Calculated properties

DFT-r2SCAN gives rhombohedral ScRbTe2 in No. 166 a volume of 34.4 Å³/atom.

r2SCAN with HSE06 band edges gives antisite calcium on the magnesium sublattice in triclinic MgCaP2O7 in No. 2 (in the growth that favours it most) (remark: further charges may be stable) a formation energy with Fermi level in mid gap of 0.35 eV.